Within r²SCAN, ReIrB$_{2}$ (rhenium iridium boride) (No. 187) is found to have a cell volume V (4 atoms) of 42.20 Å³ and a volume per atom of 10.55 Å³. La$_{5}$Fe$_{2}$Nb$_{2}$Si$_{2}$N$_{7}$ (No. 139) was studied in r²SCAN, where its unit cell volume (Z = 2) equals 594.4 Å³. Within GGA-PBEsol, LiRh$_{5}$In$_{4}$ intermetallic (No. 12) is found to have a unit cell volume (20 atoms) of 311.8 Å³ and a volume per atom of 15.59 Å³. In$_{3}$Al$_{2}$PSb$_{4}$ (No. 8) was studied in HSE06, where its cell volume equals 607.5 Å³, its number of formula units Z equals 2 and its volume per atom equals 30.37 Å³. Zr$_{2}$WVN$_{4}$ (zirconium tungsten vanadium nitride) (No. 8) was studied in r²SCAN, where its unit cell volume equals 174.7 Å³, its number of atoms in the cell equals 16 and its volume per atom equals 10.92 Å³. TaNbP$_{2}$ (tantalum niobium phosphide) (No. 44) was studied in SevenNet-l3i5 (machine-learned potential), where its cell volume equals 128.4 Å³, its number of formula units Z equals 2 and its volume per atom equals 16.05 Å³. Within HSE06, Cs2NaScCl6 double perovskite (Fm-3m) is found to have a cell volume V of 1190 Å³, a number of formula units Z of 4 and a volume per atom of 29.76 Å³. C$_{5}$SnN$_{8}$ (No. 82) was studied in MACE-MPA-0 (machine-learned potential), where its unit cell volume (Z = 2) equals 275.6 Å³ and its volume per atom equals 9.844 Å³. Within GGA-PBEsol, Cd2GeSiP4 (I-4) is found to have a unit cell volume of 344.9 Å³ and a number of formula units Z of 2. Within MEAM (force field), NiCo$_{3}$ intermetallic (No. 221) is found to have a cell volume V (Z = 1) of 43.99 Å³ and a volume per atom of 11.00 Å³. Within GGA-PBE, Hg3S2Se (Cm) is found to have a unit-cell volume (Z = 4) of 678.9 Å³. ZnIn$_{2}$GeN$_{4}$ (No. 33) was studied in r²SCAN, where its volume of the unit cell (32 atoms) equals 433.0 Å³.